- Sc5MnRh6 in Immm: r2SCAN energy above the convex hull 3 meV atom⁻¹, atomisation energy per atom 5.65 eV atom⁻¹, N(EF) 0.23 per eV per atom, bare electronic specific heat coefficient γ 6.5 mJ/(mol K²), volumetric mass density 7.71 g cm⁻³
- Mg4NiCu in P4/mcc: r2SCAN energy above the convex hull 11 meV atom⁻¹, atomisation energy per atom 2.67 eV atom⁻¹, N(EF) 0.41 per eV per atom, bare electronic specific heat coefficient γ 5.76 mJ/(mol K²), volumetric mass density 3.50 g cm⁻³
- BaCa2Au2 in Cmc21: r2SCAN energy above the convex hull 49 meV atom⁻¹, atomisation energy per atom 3.28 eV atom⁻¹, N(EF) 0.64 per eV per atom, bare electronic specific heat coefficient γ 7.55 mJ/(mol K²), volumetric mass density 6.41 g cm⁻³, formation energy per atom including spin-orbit coupling -0.682 eV atom⁻¹
- NiIn₆ in No. 123: r2SCAN atomisation energy per atom 2.75 eV atom⁻¹, N(EF) 0.48 per eV per atom, bare electronic specific heat coefficient γ 7.98 mJ/(mol K²), volumetric mass density 7.59 g cm⁻³
- V₂MnCoIr₂Al₂ in No. 115: r2SCAN energy above the convex hull 44 meV atom⁻¹, atomisation energy per atom 5.47 eV atom⁻¹, N(EF) 0.49 per eV per atom, bare electronic specific heat coefficient γ 9.28 mJ/(mol K²), volumetric mass density 10.28 g cm⁻³, formation energy per atom including spin-orbit coupling -0.621 eV atom⁻¹
- PdSe₂F in No. 20, +2% uniaxial strain along [100]: PBEsol+DMFT Sommerfeld constant 4.700 mJ/(mol K²)
- SrVNiAs₂ in No. 119: PBEsol+DMFT Sommerfeld constant 35.005 mJ/(mol K²)
- Hf₀.₆Mg₀.₂₃Ti₀.₁₂Si₀.₀₅Ox glass: r2SCAN+rVV10 (remark: a learned potential made the glass) S_vib at T = 300 K 2.26 k_B per atom, zero-point energy 71.4 meV atom⁻¹
- PdAgCuS4 in Imma, at 6 GPa: PBEsol+DMFT Sommerfeld constant 5.957 mJ/(mol K²)
- LaScP in No. 139: r2SCAN lowest zone-centre optic mode frequency (negative when imaginary) 95.27 cm-1, αV/3 (300 K) 13.48 ppm/°C, average Grüneisen parameter at 300 K 1.776, Cp at 300 K 74.67 J/(mol K), entropy at 298.15 K 105.27 J/(mol K)
- Y₃Rh₂Sn₇ in No. 65: r2SCAN energy above the convex hull 87 meV atom⁻¹, atomisation energy per atom 4.44 eV atom⁻¹, N(EF) 0.47 per eV per atom, bare electronic specific heat coefficient γ 13.3 mJ/(mol K²), volumetric mass density 7.48 g cm⁻³, formation energy per atom including spin-orbit coupling -0.602 eV atom⁻¹
- BaLaIn₄ in No. 216: r2SCAN energy above the convex hull 90 meV atom⁻¹, atomisation energy per atom 3.17 eV atom⁻¹, N(EF) 0.48 per eV per atom, bare electronic specific heat coefficient γ 6.84 mJ/(mol K²), volumetric mass density 7.03 g cm⁻³
- Na₄Ag₃Br₈ in No. 12: r2SCAN+rVV10 energy above the convex hull 31 meV atom⁻¹, atomisation energy per atom 2.84 eV atom⁻¹, N(EF) 0.43 per eV per atom, bare electronic specific heat coefficient γ 15.2 mJ/(mol K²), volumetric mass density 4.66 g cm⁻³
- InAlPBi in P-4m2: PET-OMAD-S (machine-learned potential) lowest zone-centre optic mode frequency (negative when imaginary) 31.80 cm-1, αV/3 (300 K) 4.337 ppm/°C, average Grüneisen parameter at 300 K 0.497, Cp at 300 K 92.36 J/(mol K), entropy at 298.15 K 147.24 J/(mol K)
- VRu₃Ga₂ in No. 123: r2SCAN energy above the convex hull 46 meV atom⁻¹, atomisation energy per atom 5.31 eV atom⁻¹, N(EF) 0.39 per eV per atom, bare electronic specific heat coefficient γ 5.46 mJ/(mol K²), volumetric mass density 10.18 g cm⁻³
- La₆PtO₁₂ in No. 148: r2SCAN isochoric molar heat capacity at 50 K 82 J/(mol K), isochoric molar heat capacity at 100 K 196 J/(mol K), isochoric molar heat capacity at 200 K 338 J/(mol K), isochoric molar heat capacity at 298 K 399 J/(mol K), isochoric molar heat capacity at 600 K 452 J/(mol K), isochoric molar heat capacity at 1000 K 466 J/(mol K)
- YMg in No. 129: r2SCAN energy above the convex hull 68 meV atom⁻¹, atomisation energy per atom 2.96 eV atom⁻¹, N(EF) 0.83 per eV per atom, bare electronic specific heat coefficient γ 3.90 mJ/(mol K²), volumetric mass density 3.34 g cm⁻³
- Fr3TlAs in Cmcm: r2SCAN+rVV10 energy above the convex hull 39 meV atom⁻¹, N(EF) 0.55 per eV per atom, bare electronic specific heat coefficient γ 6.50 mJ/(mol K²), volumetric mass density 6.19 g cm⁻³, formation energy per atom including spin-orbit coupling -0.338 eV atom⁻¹
- Sr₂Ag₃Zn₅ in No. 115: r2SCAN energy above the convex hull 55 meV atom⁻¹, atomisation energy per atom 2.15 eV atom⁻¹, N(EF) 0.43 per eV per atom, bare electronic specific heat coefficient γ 10.0 mJ/(mol K²), volumetric mass density 6.45 g cm⁻³
- ScGaAl₂O₆ in No. 15: r2SCAN isochoric molar heat capacity at 50 K 13 J/(mol K), isochoric molar heat capacity at 100 K 53 J/(mol K), isochoric molar heat capacity at 200 K 126 J/(mol K), isochoric molar heat capacity at 298 K 172 J/(mol K), isochoric molar heat capacity at 600 K 224 J/(mol K), isochoric molar heat capacity at 1000 K 240 J/(mol K)
- Mg₃Ag₃Ga₈ in No. 71: r2SCAN energy above the convex hull 21 meV atom⁻¹, atomisation energy per atom 2.69 eV atom⁻¹, N(EF) 0.20 per eV per atom, bare electronic specific heat coefficient γ 6.7 mJ/(mol K²), volumetric mass density 6.28 g cm⁻³
- Ca₅PtAu₂ in No. 55: r2SCAN energy above the convex hull 24 meV atom⁻¹, atomisation energy per atom 3.62 eV atom⁻¹, N(EF) 0.50 per eV per atom, bare electronic specific heat coefficient γ 9.36 mJ/(mol K²), volumetric mass density 5.98 g cm⁻³, formation energy per atom including spin-orbit coupling -0.747 eV atom⁻¹
- non-crystalline Mo–W–B (54 at.% Mo, 6 at.% W and 40 at.% B): r2SCAN (remark: a learned potential made the glass) N(EF) 0.47 per eV per atom, Sommerfeld constant from the bare density of states 1.3 ×10⁻⁴ k_B/K per atom
- ZrTi₂CuN in No. 123: PBEsol+DMFT Sommerfeld constant 11.910 mJ/(mol K²)
- Sc₄MoN₄ in No. 129: PET-OMat, harmonic, on a structure that the potential relaxed and DFT didn't upper-to-lower edge frequency ratio of the lowest phonon band gap (machine-learning potential, 1 if no gap) 1, zero-point energy from a machine-learned potential 63.9 meV atom⁻¹, harmonic lattice entropy at 298 K from ML force field phonons 157.5 J/(mol K)
- KLiTe in No. 129: r2SCAN+rVV10 lattice vibrational entropy at 50 K 17.1 J/(mol K), lattice vibrational entropy at 100 K 44.4 J/(mol K), lattice vibrational entropy at 200 K 85.2 J/(mol K), lattice vibrational entropy at 298 K 112.2 J/(mol K), lattice vibrational entropy at 600 K 162.9 J/(mol K), lattice vibrational entropy at 1000 K 200.7 J/(mol K)
- LaRu₂Zn₃ in No. 191: r2SCAN energy above the convex hull 90 meV atom⁻¹, atomisation energy per atom 3.68 eV atom⁻¹, N(EF) 0.64 per eV per atom, bare electronic specific heat coefficient γ 9.06 mJ/(mol K²), volumetric mass density 8.69 g cm⁻³
- Na6AgBr8 in Fm-3m: r2SCAN+rVV10 energy above the convex hull 24 meV atom⁻¹, atomisation energy per atom 2.93 eV atom⁻¹, N(EF) 0.35 per eV per atom, bare electronic specific heat coefficient γ 12.4 mJ/(mol K²), volumetric mass density 3.67 g cm⁻³
- Hf₂AgIn₃ in No. 123: r2SCAN energy above the convex hull 38 meV atom⁻¹, atomisation energy per atom 3.97 eV atom⁻¹, N(EF) 0.47 per eV per atom, bare electronic specific heat coefficient γ 6.72 mJ/(mol K²), volumetric mass density 10.75 g cm⁻³, formation energy per atom including spin-orbit coupling -0.176 eV atom⁻¹
- Al₂TeSe₂ in No. 109: r2SCAN+rVV10 lattice vibrational entropy at 50 K 27.0 J/(mol K), lattice vibrational entropy at 100 K 65.0 J/(mol K), lattice vibrational entropy at 200 K 125.0 J/(mol K), lattice vibrational entropy at 298 K 168.0 J/(mol K), lattice vibrational entropy at 600 K 250.5 J/(mol K), lattice vibrational entropy at 1000 K 313.0 J/(mol K)
- Ru5Ir in Cmmm: PBEsol+DMFT Sommerfeld constant 15.906 mJ/(mol K²)
- Fe₇Pt₆ in No. 166: r2SCAN energy above the convex hull 129 meV atom⁻¹, atomisation energy per atom 5.33 eV atom⁻¹, N(EF) 0.52 per eV per atom, bare electronic specific heat coefficient γ 16.0 mJ/(mol K²), volumetric mass density 14.74 g cm⁻³, formation energy per atom including spin-orbit coupling -0.176 eV atom⁻¹